Simulation summary

crystal; space group; method; ΔHf [eV atom⁻¹]; experiment
Ag2MnSnS4; Pmn21; r²SCAN; -0.53; -
La3Rh9SiB5; P-62m; DFT-LDA; -0.72; -
Ru4RhNi; P3m1; GGA-PBEsol; 0.06; -
K2RuBr4Cl2; C2/m; r²SCAN+rVV10; -1.27; -
CsRb2ReO4; P-421m; DFT-LDA; -1.88; -
LiNiCo2F8; Cmmm; r²SCAN+U; -2.41; -
Ag2ZnGeTe4; I-4; optPBE-vdW; -0.16; -
Co2ZnGe2; Pmmn; r²SCAN; -0.02; -
Mn6GePo4; P4/n; r²SCAN+rVV10; -0.15; -
monoclinic WO2; -; vdW-DF-cx; -2.03; formation enthalpy = -589.5 kJ/mol (298.15 K)
AuPd2In; I4/mmm; r²SCAN+D3(BJ)-ATM; -0.48; -
MgPd4Ga2Al; R-3m; r²SCAN; -0.73; -